r2SCAN+rVV10 run on a-Ge0.32Te0.18Se0.12S0.38 (remark: a learned potential made the glass) finished: specific heat capacity in the harmonic approximation at 100 K = 0.221 J/g·K, specific heat capacity in the harmonic approximation at 150 K = 0.275 J/g·K, specific heat capacity in the harmonic approximation at 200 K = 0.306 J/g·K, specific heat capacity in the harmonic approximation at 250 K = 0.325 J/g·K, specific heat capacity in the harmonic approximation at 300 K = 0.337 J/g·K, specific heat capacity in the harmonic approximation at 400 K = 0.349 J/g·K
r2SCAN run on amorphous Co0.72Nb0.06P0.17C0.05 alloy (remark: a learned potential made the glass) finished: specific heat capacity in the harmonic approximation at 100 K = 0.224 J/g·K, specific heat capacity in the harmonic approximation at 150 K = 0.312 J/g·K, specific heat capacity in the harmonic approximation at 200 K = 0.362 J/g·K, specific heat capacity in the harmonic approximation at 250 K = 0.391 J/g·K, specific heat capacity in the harmonic approximation at 300 K = 0.410 J/g·K, specific heat capacity in the harmonic approximation at 400 K = 0.431 J/g·K
r2SCAN+rVV10 run on a-Ge0.31Sb0.33Se0.36 (remark: a learned potential made the glass) finished: specific heat capacity in the harmonic approximation at 100 K = 0.201 J/g·K, specific heat capacity in the harmonic approximation at 150 K = 0.235 J/g·K, specific heat capacity in the harmonic approximation at 200 K = 0.250 J/g·K, specific heat capacity in the harmonic approximation at 250 K = 0.258 J/g·K, specific heat capacity in the harmonic approximation at 300 K = 0.263 J/g·K, specific heat capacity in the harmonic approximation at 400 K = 0.267 J/g·K
r2SCAN+rVV10 run on a-Hf0.75Sr0.25O1.75 (remark: a learned potential made the glass) finished: specific heat capacity in the harmonic approximation at 500 K = 0.337 J/g·K, specific heat capacity in the harmonic approximation at 600 K = 0.347 J/g·K
r2SCAN+rVV10 run on a-C-H-B (32 at.% H and 10 at.% B, balance C, 2.536 g/cc) (remark: a learned potential made the glass; the glass is under strong stress) finished: specific heat capacity in the harmonic approximation at 500 K = 1.52 J/g·K, specific heat capacity in the harmonic approximation at 600 K = 1.77 J/g·K
r2SCAN run on amorphous Zr0.73W0.27 alloy (remark: a learned potential made the glass) finished: specific heat capacity in the harmonic approximation at 100 K = 0.159 J/g·K, specific heat capacity in the harmonic approximation at 150 K = 0.186 J/g·K, specific heat capacity in the harmonic approximation at 200 K = 0.198 J/g·K, specific heat capacity in the harmonic approximation at 250 K = 0.204 J/g·K, specific heat capacity in the harmonic approximation at 300 K = 0.207 J/g·K, specific heat capacity in the harmonic approximation at 400 K = 0.210 J/g·K
r2SCAN+rVV10 run on a-Ge0.25As0.17Te0.14Se0.44 (remark: a learned potential made the glass) finished: specific heat capacity in the harmonic approximation at 500 K = 0.293 J/g·K, specific heat capacity in the harmonic approximation at 600 K = 0.295 J/g·K
r2SCAN+rVV10 run on amorphous As19Ge11Se70 (remark: a learned potential made the glass) finished: specific heat capacity in the harmonic approximation at 500 K = 0.315 J/g·K, specific heat capacity in the harmonic approximation at 600 K = 0.317 J/g·K
r2SCAN+rVV10 run on a-Pb0.45Nb0.27Zr0.2Bi0.08O1.645 (remark: a learned potential made the glass; the cells have voids) finished: specific heat capacity in the harmonic approximation at 500 K = 0.336 J/g·K, specific heat capacity in the harmonic approximation at 600 K = 0.345 J/g·K
r2SCAN run on amorphous Fe–P alloy (80 at.% Fe and 20 at.% P) (remark: a learned potential made the glass) finished: specific heat capacity in the harmonic approximation at 100 K = 0.251 J/g·K, specific heat capacity in the harmonic approximation at 150 K = 0.346 J/g·K, specific heat capacity in the harmonic approximation at 200 K = 0.397 J/g·K, specific heat capacity in the harmonic approximation at 250 K = 0.426 J/g·K, specific heat capacity in the harmonic approximation at 300 K = 0.444 J/g·K, specific heat capacity in the harmonic approximation at 400 K = 0.463 J/g·K
r2SCAN+rVV10 run on amorphous Hf76Ge24 oxide (remark: a learned potential made the glass) finished: specific heat capacity in the harmonic approximation at 100 K = 0.129 J/g·K, specific heat capacity in the harmonic approximation at 150 K = 0.190 J/g·K, specific heat capacity in the harmonic approximation at 200 K = 0.238 J/g·K, specific heat capacity in the harmonic approximation at 250 K = 0.274 J/g·K, specific heat capacity in the harmonic approximation at 300 K = 0.301 J/g·K, specific heat capacity in the harmonic approximation at 400 K = 0.337 J/g·K
r2SCAN+rVV10 run on a-Si0.71Ge0.15Al0.14O1.93 (remark: a learned potential made the glass) finished: specific heat capacity in the harmonic approximation at 500 K = 0.887 J/g·K, specific heat capacity in the harmonic approximation at 600 K = 0.942 J/g·K
r2SCAN+rVV10 run on a-Si0.65Al0.21B0.14O1.825 (remark: a learned potential made the glass; the cells have voids) finished: specific heat capacity in the harmonic approximation at 500 K = 1.00 J/g·K, specific heat capacity in the harmonic approximation at 600 K = 1.07 J/g·K
r2SCAN run on amorphous Ni0.63Cu0.09Si0.28 alloy (remark: a learned potential made the glass; some cells are partly ordered) finished: specific heat capacity in the harmonic approximation at 500 K = 0.473 J/g·K, specific heat capacity in the harmonic approximation at 600 K = 0.479 J/g·K
r2SCAN run on amorphous Fe0.78Zr0.1B0.12 alloy (remark: a learned potential made the glass) finished: specific heat capacity in the harmonic approximation at 100 K = 0.233 J/g·K, specific heat capacity in the harmonic approximation at 150 K = 0.319 J/g·K, specific heat capacity in the harmonic approximation at 200 K = 0.366 J/g·K, specific heat capacity in the harmonic approximation at 250 K = 0.395 J/g·K, specific heat capacity in the harmonic approximation at 300 K = 0.412 J/g·K, specific heat capacity in the harmonic approximation at 400 K = 0.432 J/g·K
r2SCAN run on amorphous Co0.77Ta0.16B0.07 alloy (remark: a learned potential made the glass) finished: specific heat capacity in the harmonic approximation at 500 K = 0.320 J/g·K, specific heat capacity in the harmonic approximation at 600 K = 0.324 J/g·K
r2SCAN+rVV10 run on a-Na2O–K2O–BaO–Al2O3–SiO2–P2O5 (9.2 mol% Na2O, 10.9 mol% K2O, 12.3 mol% BaO, 8.1 mol% Al2O3, 2.4 mol% SiO2, 57.2 mol% P2O5) (remark: a learned potential made the glass) finished: specific heat capacity in the harmonic approximation at 500 K = 0.850 J/g·K, specific heat capacity in the harmonic approximation at 600 K = 0.899 J/g·K
r2SCAN+rVV10 run on a-SiAlHfOxNy (Si:Al:Hf = 40:31:29, O:N = 74:26) (remark: a learned potential made the glass) finished: specific heat capacity in the harmonic approximation at 100 K = 0.154 J/g·K, specific heat capacity in the harmonic approximation at 150 K = 0.246 J/g·K, specific heat capacity in the harmonic approximation at 200 K = 0.324 J/g·K, specific heat capacity in the harmonic approximation at 250 K = 0.388 J/g·K, specific heat capacity in the harmonic approximation at 300 K = 0.440 J/g·K, specific heat capacity in the harmonic approximation at 400 K = 0.514 J/g·K
r2SCAN+rVV10 run on a-Zr0.71Ta0.29O2.145 (remark: a learned potential made the glass) finished: specific heat capacity in the harmonic approximation at 100 K = 0.155 J/g·K, specific heat capacity in the harmonic approximation at 150 K = 0.239 J/g·K, specific heat capacity in the harmonic approximation at 200 K = 0.304 J/g·K, specific heat capacity in the harmonic approximation at 250 K = 0.353 J/g·K, specific heat capacity in the harmonic approximation at 300 K = 0.388 J/g·K, specific heat capacity in the harmonic approximation at 400 K = 0.434 J/g·K
r2SCAN+rVV10 run on amorphous In61Mg20Zn19 oxide (remark: a learned potential made the glass) finished: specific heat capacity in the harmonic approximation at 100 K = 0.184 J/g·K, specific heat capacity in the harmonic approximation at 150 K = 0.272 J/g·K, specific heat capacity in the harmonic approximation at 200 K = 0.339 J/g·K, specific heat capacity in the harmonic approximation at 250 K = 0.387 J/g·K, specific heat capacity in the harmonic approximation at 300 K = 0.421 J/g·K, specific heat capacity in the harmonic approximation at 400 K = 0.462 J/g·K
r2SCAN+rVV10 run on a-In0.41Sn0.23Zn0.22W0.14O1.715 (remark: a learned potential made the glass) finished: specific heat capacity in the harmonic approximation at 100 K = 0.168 J/g·K, specific heat capacity in the harmonic approximation at 150 K = 0.241 J/g·K, specific heat capacity in the harmonic approximation at 200 K = 0.297 J/g·K, specific heat capacity in the harmonic approximation at 250 K = 0.338 J/g·K, specific heat capacity in the harmonic approximation at 300 K = 0.368 J/g·K, specific heat capacity in the harmonic approximation at 400 K = 0.407 J/g·K
r2SCAN+rVV10 run on amorphous Ge48S37Se15 (remark: a learned potential made the glass) finished: specific heat capacity in the harmonic approximation at 100 K = 0.256 J/g·K, specific heat capacity in the harmonic approximation at 150 K = 0.323 J/g·K, specific heat capacity in the harmonic approximation at 200 K = 0.360 J/g·K, specific heat capacity in the harmonic approximation at 250 K = 0.380 J/g·K, specific heat capacity in the harmonic approximation at 300 K = 0.393 J/g·K, specific heat capacity in the harmonic approximation at 400 K = 0.407 J/g·K
r2SCAN run on amorphous Fe0.81Co0.05B0.14 alloy (remark: a learned potential made the glass) finished: specific heat capacity in the harmonic approximation at 500 K = 0.478 J/g·K, specific heat capacity in the harmonic approximation at 600 K = 0.486 J/g·K
r2SCAN run on amorphous Mo58Ti16Al14Nb12 (remark: a learned potential made the glass; some cells are partly ordered) finished: specific heat capacity in the harmonic approximation at 500 K = 0.310 J/g·K, specific heat capacity in the harmonic approximation at 600 K = 0.312 J/g·K
r2SCAN+rVV10 run on amorphous Si54Al28Ge18 oxide (remark: a learned potential made the glass) finished: specific heat capacity in the harmonic approximation at 500 K = 0.877 J/g·K, specific heat capacity in the harmonic approximation at 600 K = 0.929 J/g·K
r2SCAN+rVV10 run on amorphous As50Sb12Sn8Te30 (remark: a learned potential made the glass) finished: specific heat capacity in the harmonic approximation at 500 K = 0.247 J/g·K, specific heat capacity in the harmonic approximation at 600 K = 0.248 J/g·K
r2SCAN run on amorphous Co0.45Fe0.29B0.26 alloy (remark: a learned potential made the glass) finished: specific heat capacity in the harmonic approximation at 100 K = 0.224 J/g·K, specific heat capacity in the harmonic approximation at 150 K = 0.327 J/g·K, specific heat capacity in the harmonic approximation at 200 K = 0.392 J/g·K, specific heat capacity in the harmonic approximation at 250 K = 0.434 J/g·K, specific heat capacity in the harmonic approximation at 300 K = 0.463 J/g·K, specific heat capacity in the harmonic approximation at 400 K = 0.496 J/g·K
r2SCAN+rVV10 run on a-In0.09As0.4Se0.51 (remark: a learned potential made the glass) finished: specific heat capacity in the harmonic approximation at 500 K = 0.304 J/g·K, specific heat capacity in the harmonic approximation at 600 K = 0.306 J/g·K
r2SCAN+rVV10 run on a-Nb0.4Hf0.3La0.2Ti0.1O2.1 (remark: a learned potential made the glass) finished: specific heat capacity in the harmonic approximation at 100 K = 0.160 J/g·K, specific heat capacity in the harmonic approximation at 150 K = 0.237 J/g·K, specific heat capacity in the harmonic approximation at 200 K = 0.296 J/g·K, specific heat capacity in the harmonic approximation at 250 K = 0.340 J/g·K, specific heat capacity in the harmonic approximation at 300 K = 0.373 J/g·K, specific heat capacity in the harmonic approximation at 400 K = 0.415 J/g·K
r2SCAN+rVV10 run on a-AlHfOxNy (Al:Hf = 83:17, O:N = 72:28) (remark: a learned potential made the glass) finished: specific heat capacity in the harmonic approximation at 100 K = 0.160 J/g·K, specific heat capacity in the harmonic approximation at 150 K = 0.275 J/g·K, specific heat capacity in the harmonic approximation at 200 K = 0.378 J/g·K, specific heat capacity in the harmonic approximation at 250 K = 0.463 J/g·K, specific heat capacity in the harmonic approximation at 300 K = 0.529 J/g·K, specific heat capacity in the harmonic approximation at 400 K = 0.620 J/g·K
r2SCAN+rVV10 run on a-SiOxNy (O:N = 65:35) (remark: a learned potential made the glass) finished: specific heat capacity in the harmonic approximation at 100 K = 0.213 J/g·K, specific heat capacity in the harmonic approximation at 150 K = 0.365 J/g·K, specific heat capacity in the harmonic approximation at 200 K = 0.499 J/g·K, specific heat capacity in the harmonic approximation at 250 K = 0.614 J/g·K, specific heat capacity in the harmonic approximation at 300 K = 0.713 J/g·K, specific heat capacity in the harmonic approximation at 400 K = 0.863 J/g·K
r2SCAN run on amorphous Ni77Y23 (remark: a learned potential made the glass) finished: specific heat capacity in the harmonic approximation at 500 K = 0.372 J/g·K, specific heat capacity in the harmonic approximation at 600 K = 0.375 J/g·K